First-principles data

Compound & Space group & System & lab value & Functional & Result \\
\hline
vimsite (B₂CaH₄O₆) & - & holes & - & r2SCAN + spin-orbit coupling & Seebeck coefficient at 300 K (doping 1e+18 per cm³) 714 μV/K; Seebeck coefficient at 300 K (doping 1e+19 per cm³) 516 μV/K; Seebeck coefficient at 300 K (doping 1e+20 per cm³) 321 μV/K; Seebeck coefficient at 300 K (doping 1e+21 per cm³) 149 μV/K \\
Th2S3-type O₃Ti₂ & Pnma & - & O3Ti2 (phase not stated): band gap = 0.2 eV (semiconducting phase below 390 K) & evGW0 & computed band gap 0.6 eV \\